First-principles data

Within SG4, BaP (space group C2/m) is found to have a unit cell volume of 233.1 Å³ and a number of atoms in the cell of 8.
Within rev-vdW-DF2, TiMo₃Se₅Te₃ (space group Cm) is found to have a unit cell volume of 542.5 Å³, a number of formula units Z of 2 and a volume per atom of 22.61 Å³.
Within PET-OMat-S (machine-learned potential), TaZn3 (space group P-6m2) is found to have a unit cell volume of 63.74 Å³ and a number of formula units Z of 1.
Within PBEsol, Si₂CGe (space group P3m1) is found to have a unit cell volume (Z = 1) of 59.81 Å³.
Er₄MgCo (space group F4̄3m) was studied in r²SCAN, where its unit cell volume equals 2386 Å³ and its number of formula units Z equals 16.
aluminium phosphide (AlP) (space group R3̄m) was studied in GFN1-xTB (tight binding), where its unit cell volume (hexagonal axes, 12 atoms) equals 273.4 Å³.
L10 CoPt (space group P4/mmm) was studied in CHGNet 0.3.0 (machine-learned potential), where its unit cell volume equals 26.78 Å³ and its number of formula units Z equals 1.
Within r²SCAN, NdCrGeO₅ (space group Pbam) is found to have a unit cell volume (Z = 4) of 371.2 Å³.
Within PBE+U, manganese tellurite (MnTeO₃) (space group Pnma) is found to have a unit cell volume of 269.4 Å³ and a number of atoms in the cell of 20.
Within r2SCAN+D3(BJ), InGeS₃ (space group P3̄1m) is found to have a unit cell volume (10 atoms) of 227.5 Å³.
Ti₂S₃Se (space group P3m1) was studied in LDA, where its unit cell volume equals 110.8 Å³ and its number of formula units Z equals 1.
Within SG4, ZnCd3Sb4P4 (space group P1) is found to have a unit cell volume of 291.8 Å³ and a number of formula units Z of 1.
Within PBEsol, Si₃NbC₂N₂ (space group R3m) is found to have a unit cell volume (hexagonal axes) of 214.9 Å³ and a number of atoms in the cell of 24.
Within r²SCAN, In₈As₂PSb₅ (space group Cm) is found to have a unit cell volume (32 atoms) of 1032 Å³.
Ra3MnSn2O9 (space group P-3m1) was studied in r2SCAN+U, where its unit cell volume (Z = 1) equals 208.7 Å³ and its volume per atom equals 13.91 Å³.
Within PBEsol, Ta₂VPd₁₂ (space group I4/m) is found to have a unit cell volume (Z = 2) of 441.0 Å³ and a volume per atom of 14.70 Å³.